Computed values

- BiLaNi [F4̄3m, #216], (1 1 1) surface plane, top layer Bi, then Ni and, on the other side, top layer La, then Ni: r²SCAN avg. surface energy γs 1.35 J m⁻², mean direction-averaged surface stress (tensile positive) 1.3 N/m
- CuNdSi [P6₃/mmc, #194], (0001) surface plane, top layer CuSi, then Nd and, on the other side, top layer Nd, then CuSi: r²SCAN avg. surface energy γs 1.71 J m⁻², mean direction-averaged surface stress (tensile positive) 1.9 N/m
- Bi4Sb3Te [Pm], (100) surface, ending in SbTe over Bi and, on the other side, ending in 2 Bi over 2 Sb: r2SCAN+rVV10 avg. surface energy γs 0.37 J m⁻², mean direction-averaged surface stress (tensile positive) 1.0 N/m
- Pt2HfSi [Cmcm], (001) surface, ending in Pt over Pt and, on the other side, ending in HfSi over Pt: r²SCAN avg. surface energy γs 2.28 J m⁻², mean direction-averaged surface stress (tensile positive) 1.4 N/m
- hexagonal Laves phase Co₂Mg, (101̄1) surface plane, top layer Co, then MgCo and, on the other side, top layer MgCo, then Mg: r²SCAN avg. surface energy γs 1.87 J m⁻², mean direction-averaged surface stress (tensile positive) 1.6 N/m
- CoErGa₅ [P4/mmm, #123], (1 0 0) surface plane, top layer ErCoGa₂, then 3 Ga and, on the other side, top layer 3 Ga, then ErCoGa₂: r²SCAN avg. surface energy γs 1.33 J m⁻², mean direction-averaged surface stress (tensile positive) 1.8 N/m
- Ge₂NiY₃Zn₃ [P6̄2m, #189], (112̄0) surface plane, top layer 2 Zn, then NiGe₂ and, on the other side, top layer Zn, then 2 Y: r²SCAN avg. surface energy γs 1.29 J m⁻², mean direction-averaged surface stress (tensile positive) 0.9 N/m
- Mg₃Pd₂Rh [P4/mmm, #123], (0 0 1) surface plane, top layer Pd, then Mg and, on the other side, top layer Mg, then Rh: r²SCAN avg. surface energy γs 1.49 J m⁻², mean direction-averaged surface stress (tensile positive) 0.9 N/m
- LaRhSn₂ [Cmcm, #63], (0 0 1) surface plane, top layer LaSn₂, then Sn and, on the other side, top layer Sn, then LaRh₂: r²SCAN avg. surface energy γs 1.17 J m⁻², mean direction-averaged surface stress (tensile positive) 1.2 N/m
- Zr2Ga3 [Fdd2], (111) surface, ending in Ga over Ga and Zr and, on the other side, ending in ZrGa over Zr: r²SCAN avg. surface energy γs 1.77 J m⁻², mean direction-averaged surface stress (tensile positive) 1.6 N/m
- C₃N₂Zr₈ [C2/m, #12], (0 0 1) surface plane, top layer 4 Zr, then C₂N₂ and, on the other side, top layer C, then 4 Zr: r²SCAN avg. surface energy γs 2.30 J m⁻², mean direction-averaged surface stress (tensile positive) 1.4 N/m
- ZnAlPS [R3m], (10-11) surface, ending in S over Al and, on the other side, ending in Zn over P: r²SCAN avg. surface energy γs 1.10 J m⁻², mean direction-averaged surface stress (tensile positive) 0.0 N/m
- AgIn₃Rh₂Y₃ [P6̄2m, #189], (112̄1) surface plane, top layer Ag, then In and, on the other side, top layer 2 Rh, then 2 Y: r²SCAN avg. surface energy γs 1.06 J m⁻², mean direction-averaged surface stress (tensile positive) 1.0 N/m
- CRh₃Tm [Pm3̄m, #221], (1 1 1) surface plane, top layer TmRh₃, then C and, on the other side, top layer C, then TmRh₃: r²SCAN avg. surface energy γs 2.05 J m⁻², mean direction-averaged surface stress (tensile positive) 2.2 N/m
- AlAs₄In₃ [P4̄3m, #215], (2 1 0) surface plane, top layer half a plane of As, then 2 In and, on the other side, top layer half a plane of As, then As and InAl: r2SCAN+rVV10 avg. surface energy γs 1.03 J m⁻², mean direction-averaged surface stress (tensile positive) 1.4 N/m
- B₂Ca₃Ni₇ [R3̄m, #166], (011̄2) surface plane, top layer Ni, then CaNi and, on the other side, top layer Ca, then B: r²SCAN avg. surface energy γs 1.69 J m⁻², mean direction-averaged surface stress (tensile positive) 1.3 N/m